DFT results

Q: What does r²SCAN give for YLi4As2 (space group No. 166)?
A: The unit cell volume (hexagonal axes) is 355.1 Å³ and the number of atoms in the cell is 21.